Simulation summary

Q: What does r2SCAN+U give for Ag2CuO4 in Pc?
A: The cell volume V is 169.7 Å³ and the number of formula units Z is 2.